Calculated properties

ZnS (space group P3m1, trigonal)
functional: r²SCAN
frequency of the strongest IR mode: 274 cm-1
I_IR of the strongest band: 291 km/mol
total infrared absorption intensity: 533 km/mol
highest polar LO phonon frequency: 343 cm-1
measured: ZnS (zincblende, F-43m): zone-centre LO phonon = 350 cm⁻¹ (298 K, Raman scattering)

beta′-MoO3 (space group P21/c)
functional: r²SCAN
frequency of the strongest IR mode: 73 cm-1
I_IR of the strongest band: 2832 km/mol
total infrared absorption intensity: 8895 km/mol
highest polar LO phonon frequency: 1013 cm-1

CuPN2 (space group I-42d, tetragonal)
functional: r²SCAN
frequency of the strongest IR mode: 978 cm-1
I_IR of the strongest band: 1426 km/mol
total infrared absorption intensity: 4690 km/mol
highest polar LO phonon frequency: 1113 cm-1

MnC10O2N8H8 (space group P-1, triclinic)
functional: r²SCAN+rVV10 and HSE06
frequency of the strongest IR mode: 2246 cm-1
I_IR of the strongest band: 4394 km/mol
total infrared absorption intensity: 10515 km/mol
highest polar LO phonon frequency: 3210 cm-1

Ti2VO4 (space group Fdd2)
functional: r²SCAN+U and HSE06
frequency of the strongest IR mode: 528 cm-1
I_IR of the strongest band: 1148 km/mol
total infrared absorption intensity: 6442 km/mol
highest polar LO phonon frequency: 727 cm-1

LuOI (space group P4/nmm, tetragonal)
functional: r²SCAN+rVV10 and r²SCAN
frequency of the strongest IR mode: 377 cm-1
I_IR of the strongest band: 1156 km/mol
total infrared absorption intensity: 1568 km/mol
highest polar LO phonon frequency: 567 cm-1

Na2BaSi2O6 (space group P21)
functional: r²SCAN
frequency of the strongest IR mode: 988 cm-1
I_IR of the strongest band: 741 km/mol
total infrared absorption intensity: 5879 km/mol
highest polar LO phonon frequency: 1100 cm-1

Fe2CrTi3P6O24 (space group P1, triclinic)
functional: r²SCAN+U and HSE06
frequency of the strongest IR mode: 947 cm-1
I_IR of the strongest band: 5169 km/mol
total infrared absorption intensity: 41010 km/mol
highest polar LO phonon frequency: 1252 cm-1

2H-FeCuO2 (space group P6_3/mmc, hexagonal)
functional: r²SCAN+U and HSE06
frequency of the strongest IR mode: 346 cm-1
I_IR of the strongest band: 2020 km/mol
total infrared absorption intensity: 2641 km/mol
highest polar LO phonon frequency: 706 cm-1

UPbO4 (space group Pbcm, orthorhombic)
functional: r²SCAN
frequency of the strongest IR mode: 676 cm-1
I_IR of the strongest band: 1462 km/mol
total infrared absorption intensity: 7117 km/mol
highest polar LO phonon frequency: 793 cm-1

CrAlCu2O4 (space group P-3m1, trigonal)
functional: r²SCAN+U and HSE06
frequency of the strongest IR mode: 522 cm-1
I_IR of the strongest band: 1927 km/mol
total infrared absorption intensity: 4897 km/mol
highest polar LO phonon frequency: 866 cm-1

Zr2Pd2InBi (space group I-42d)
functional: r²SCAN
frequency of the strongest IR mode: 183 cm-1
I_IR of the strongest band: 484 km/mol
total infrared absorption intensity: 1123 km/mol
highest polar LO phonon frequency: 206 cm-1

Sc2Se3 (space group Fddd, orthorhombic)
functional: r²SCAN
frequency of the strongest IR mode: 187 cm-1
I_IR of the strongest band: 813 km/mol
total infrared absorption intensity: 3069 km/mol
highest polar LO phonon frequency: 306 cm-1

Hg2WO4 (space group C2/c)
functional: r²SCAN
frequency of the strongest IR mode: 573 cm-1
I_IR of the strongest band: 3152 km/mol
total infrared absorption intensity: 7510 km/mol
highest polar LO phonon frequency: 919 cm-1

NbMnLaCaO6 (space group Pc, monoclinic)
functional: r²SCAN+U and HSE06
frequency of the strongest IR mode: 331 cm-1
I_IR of the strongest band: 1085 km/mol
total infrared absorption intensity: 11489 km/mol
highest polar LO phonon frequency: 727 cm-1

ScBi2YO6 (space group R3, rhombohedral)
functional: r²SCAN
frequency of the strongest IR mode: 228 cm-1
I_IR of the strongest band: 2055 km/mol
total infrared absorption intensity: 10910 km/mol
highest polar LO phonon frequency: 636 cm-1